- Bi3O2S3 [I4/mmm]: G0W0 with spin-orbit coupling calculated band gap 0.55 eV
- C11H6Fe3N2O8S2 [No. 2]: r²SCAN+rVV10 electrons per atom (filled shells, Fe 3d) 6.8, band centre from the valence band top (filled shells, Fe 3d) -1.80 eV, electrons per atom (filled shells, C 2p) 2.3, band centre from the valence band top (filled shells, C 2p) -5.75 eV, electrons per atom (filled shells, O 2p) 4.4, band centre from the valence band top (filled shells, O 2p) -6.28 eV
- Zr6MoIn [No. 148]: r2SCAN quadrupole coupling size (Mo) 1.85 MHz, highest NQR line (Mo) 0.555 MHz, field gradient Vzz (In) -0.23 ×10²¹ V/m², field gradient's asymmetry (In) 0.00, quadrupole coupling size (In) 4.26 MHz, highest NQR line (In) 0.711 MHz
- Zn2InTaN4 [No. 31], electrons: r²SCAN+SOC highest power factor over relaxation time (300 K) 3.1 ×10¹⁰ W/(m K² s), highest power factor over relaxation time (600 K) 8.8 ×10¹⁰ W/(m K² s), highest power factor over relaxation time (900 K) 16 ×10¹⁰ W/(m K² s)